{"compound": "Mn2FeSi", "space_group": "Pmmm", "method": "r2SCAN meta-GGA", "crystallographic density Dx [g/cm3]": 6.63}
{"compound": "Sr2BiRhO6", "space_group": "C2/m", "method": "r2SCAN meta-GGA", "crystallographic density Dx [g/cm3]": 7.17, "E_compound − E_competing phases [meV atom⁻¹]": 41, "E_coh [eV per atom]": 4.70}
{"compound": "Li3La8Mn2Sb3O24", "space_group": "P-1", "method": "r²SCAN+U", "crystallographic density Dx [g/cm3]": 6.52, "E_compound − E_competing phases [meV atom⁻¹]": 4}
{"compound": "FeN6P3", "space_group": "No. 96", "method": "r²SCAN+rVV10", "crystallographic density Dx [g/cm3]": 3.55, "E_compound − E_competing phases [meV atom⁻¹]": -61, "E_coh [eV per atom]": 4.90}
{"compound": "Zr2Ni2Sn", "space_group": "Cmmm", "method": "DFT (PBEsol)", "crystallographic density Dx [g/cm3]": 8.107, "nearest-neighbor distance averaged over all atoms [Å]": 2.560, "length of lattice vector a [Å]": 3.988, "lattice parameter b [Å]": 13.07, "unit-cell parameter c [Å]": 3.290, "average of the 9 shortest interatomic distances from the Ni site [Å]": 2.616}
{"compound": "melt-quenched amorphous antimony-tellurium-selenium (25 at.% Sb, 19 at.% Te and 56 at.% Se)", "method": "r²SCAN+rVV10", "remark": "a learned potential made the glass", "dens. [g/cm3]": 5.260, "modulus of elasticity [GPa]": 20.0, "mean bond length [Å]": 2.643, "formation energy per atom [eV per atom]": -0.0744}
{"compound": "Ca15Cu31O64SmSr", "space_group": "No. 1", "method": "r²SCAN+U", "crystallographic density Dx [g/cm3]": 5.11, "E_compound − E_competing phases [meV atom⁻¹]": 21}
{"compound": "BaO7PbV2", "space_group": "No. 4", "method": "r²SCAN+rVV10", "crystallographic density Dx [g/cm3]": 5.49, "E_compound − E_competing phases [meV atom⁻¹]": 8, "E_coh [eV per atom]": 5.85}
{"compound": "melt-quenched amorphous Si33.9La5.4Sr2.1O19.9N38.7", "method": "r²SCAN+rVV10", "remark": "a learned potential made the glass", "dens. [g/cm3]": 3.569, "modulus of elasticity [GPa]": 144.829, "average cation coordination": 4.504, "mean bond length [Å]": 1.960, "formation energy per atom [eV per atom]": -1.796}
{"compound": "melt-quenched amorphous Si26.4La6.2Y2.1O65.3", "method": "a learned potential", "dens. [g/cm3]": 3.152, "number density [atoms/nm³]": 66.888, "mean coordination of the cations": 4.615}
{"compound": "As2Cu2La", "space_group": "No. 164", "method": "DFT (PBEsol)", "crystallographic density Dx [g/cm3]": 7.052, "nearest-neighbor distance averaged over all atoms [Å]": 2.545, "length of lattice vector a [Å]": 4.096, "unit-cell parameter c [Å]": 6.741, "average of the 6 shortest interatomic distances from the La site [Å]": 3.020}
{"compound": "HfTiW", "space_group": "No. 74", "method": "r2SCAN meta-GGA", "crystallographic density Dx [g/cm3]": 12.44, "nearest-neighbor distance averaged over all atoms [Å]": 2.796, "length of lattice vector a [Å]": 5.212, "lattice parameter b [Å]": 5.582, "unit-cell parameter c [Å]": 7.530, "average of the 16 shortest interatomic distances from the Hf site [Å]": 3.186}